Calculations on Co<sub>3</sub>FeS<sub>8</sub> (R-3) with r2SCAN yield a per-atom electron population of the occupied Co(3d) states of 7.7, an occupied Co 3d band center relative to the Fermi level of -2.12 eV, a per-atom electron population of the occupied Fe(3d) states of 6.8, an occupied Fe 3d band center relative to the Fermi level of -2.00 eV, a per-atom electron population of the occupied S(3p) states of 4.3 and an occupied S 3p band center relative to the Fermi level of -5.29 eV.
Calculations on Ba<sub>3</sub>ZnIn<sub>2</sub> (Cmmm) with r2SCAN yield a per-atom electron population of the occupied Ba(5p) states of 6.0, an occupied Ba 5p band center relative to the Fermi level of -14.13 eV, a per-atom electron population of the occupied Zn(3d) states of 10, an occupied Zn 3d band center relative to the Fermi level of -7.34 eV, a per-atom electron population of the occupied In(5s) states of 1.7 and an occupied In 5s band center relative to the Fermi level of -5.01 eV.
Calculations on Zr4AuN2 (Cmcm) with r2SCAN yield a per-atom electron population of the occupied Zr(4d) states of 2.8, an occupied Zr 4d band center relative to the Fermi level of -2.52 eV, a per-atom electron population of the occupied Au(5d) states of 9.4, an occupied Au 5d band center relative to the Fermi level of -5.51 eV, a per-atom electron population of the occupied N(2p) states of 4.1 and an occupied N 2p band center relative to the Fermi level of -4.70 eV.
Calculations on La<sub>4</sub>CuAl<sub>3</sub>O<sub>12</sub> (Im-3m) with r2SCAN yield a per-atom electron population of the occupied Al(3p) states of 0.6, an Al 3p-band center vs. VBM (occupied states) of -4.07 eV, a per-atom electron population of the occupied O(2p) states of 5.0 and an O 2p-band center vs. VBM (occupied states) of -2.30 eV.
With r2SCAN+U, we obtain for FeIn2SnO6 (P1) a per-atom electron population of the occupied Sn(5s) states of 0.7, a Sn 5s-band center vs. VBM (occupied states) of -7.89 eV, a per-atom electron population of the occupied Sn(5p) states of 0.9, a Sn 5p-band center vs. VBM (occupied states) of -5.32 eV, a per-atom electron population of the occupied O(2p) states of 5.0 and an O 2p-band center vs. VBM (occupied states) of -3.91 eV.
With r2SCAN, we obtain for CrCo<sub>3</sub>P<sub>4</sub> (Pm) a per-atom electron population of the occupied Cr(3d) states of 5.5, an occupied Cr 3d band center relative to the Fermi level of -2.42 eV, a per-atom electron population of the occupied Co(3d) states of 8.0, an occupied Co 3d band center relative to the Fermi level of -2.45 eV, a per-atom electron population of the occupied P(3p) states of 3.5 and an occupied P 3p band center relative to the Fermi level of -5.13 eV.
With r2SCAN, we obtain for Mn<sub>4</sub>RhS<sub>8</sub> (C2/m) a per-atom electron population of the occupied Mn(3d) states of 5.3, an occupied Mn 3d band center relative to the Fermi level of -3.57 eV, a per-atom electron population of the occupied Rh(4d) states of 7.8, an occupied Rh 4d band center relative to the Fermi level of -3.15 eV, a per-atom electron population of the occupied S(3p) states of 4.6 and an occupied S 3p band center relative to the Fermi level of -3.76 eV.
With r2SCAN, we obtain for Ba<sub>2</sub>LaPt (P4/nmm) a per-atom electron population of the occupied Ba(5p) states of 6.0, an occupied Ba 5p band center relative to the Fermi level of -14.78 eV, a per-atom electron population of the occupied La(5d) states of 2.0, an occupied La 5d band center relative to the Fermi level of -2.71 eV, a per-atom electron population of the occupied La(4f) states of 0.2 and an occupied La 4f band center relative to the Fermi level of -2.70 eV.
With r2SCAN+rVV10, we obtain for C<sub>2</sub>H<sub>6</sub>ClNO<sub>4</sub>S<sub>2</sub> (P2<sub>1</sub>/c) a per-atom electron population of the occupied N(2p) states of 3.6, a N 2p-band center vs. VBM (occupied states) of -4.18 eV, a per-atom electron population of the occupied S(3p) states of 1.5, a S 3p-band center vs. VBM (occupied states) of -6.38 eV, a per-atom electron population of the occupied Cl(3p) states of 4.8 and a Cl 3p-band center vs. VBM (occupied states) of -2.44 eV.
With r2SCAN, we obtain for Sc<sub>4</sub>Zn<sub>2</sub>GaAl (R-3m) a per-atom electron population of the occupied Ga(4p) states of 2.9, an occupied Ga 4p band center relative to the Fermi level of -2.24 eV, a per-atom electron population of the occupied Al(3p) states of 2.9 and an occupied Al 3p band center relative to the Fermi level of -2.34 eV.
With r2SCAN, we obtain for MgCoIrGa (F-43m) a per-atom electron population of the occupied Ga(4p) states of 2.7 and an occupied Ga 4p band center relative to the Fermi level of -3.90 eV.
Calculations on Co<sub>3</sub>TeO<sub>8</sub> (R-3m) with r2SCAN+U+rVV10 yield a per-atom electron population of the occupied O(2p) states of 4.9 and an occupied O 2p band center relative to the Fermi level of -3.80 eV.